DFT results

| Crystal | Symmetry | Functional | Result |
|---|---|---|---|
| In3Cu5O4 | C2, no. 5 | DFT-PBEsol | volume of the conventional unit cell (24 atoms) 387.5 Å³; volume per atom 16.15 Å³ |
| BePbS2 | Pmc21 | PET-MAD-S 1.6 (machine-learned potential) | volume of the conventional unit cell (8 atoms) 186.8 Å³; volume per atom 23.35 Å³ |
| ZrGe2SSe5 | Cm, no. 8 | rev-vdW-DF2 | volume of the conventional unit cell (18 atoms) 431.3 Å³ |
| Ti2NbB2 | P4/mbm | DFT-HSE06 | volume of the conventional unit cell (Z = 2) 119.2 Å³ |
| Ti4ZnInC2 | P-6m2 | DFT-r2SCAN | volume of the conventional unit cell (Z = 1) 115.7 Å³; volume per atom 14.46 Å³ |
| (HF)2(NOF3) | Pm | optB86b-vdW | volume of the conventional unit cell 107.1 Å³; number of formula units Z 1 |
| CuAuSn | I4/mmm, no. 139 | DFT-r2SCAN | volume of the conventional unit cell (12 atoms) 216.7 Å³ |
| CaLaInSn | F-43m, no. 216 | PET-OMat-S (machine-learned potential) | volume of the conventional unit cell (Z = 4) 475.8 Å³; volume per atom 29.73 Å³ |
| Cr4Cu2CN | Pmm2, no. 25 | DFT-PBEsol | volume of the conventional unit cell (8 atoms) 81.15 Å³ |
| beta-brass (CuZn) | - | DFT-r2SCAN | volume of the conventional unit cell 24.90 Å³; number of atoms in the cell 2 |
| ScHfSbO6 | P312, no. 149 | DFT-r2SCAN | volume of the conventional unit cell 109.1 Å³; number of atoms in the cell 9 |
| Cr2OTeBr2 | Pmm2 | rev-vdW-DF2 | volume of the conventional unit cell (6 atoms) 144.1 Å³ |
| Ti2B | R3m, no. 160 | MACE-MPA-0 (machine-learned potential) | volume of the conventional unit cell (hexagonal axes) 240.7 Å³; number of formula units Z 6; volume per atom 13.37 Å³ |
| GaAlSb2 | P3m1 | DFT-PBEsol | volume of the conventional unit cell 115.7 Å³; number of atoms in the cell 4; volume per atom 28.94 Å³ |
| Gd2Co2B3C | P1 | PET-OMat-S (machine-learned potential) | volume of the conventional unit cell (8 atoms) 107.7 Å³ |
| TaMoB | Cmcm | PET-OMat-S (machine-learned potential) | volume of the conventional unit cell 154.7 Å³; number of formula units Z 4 |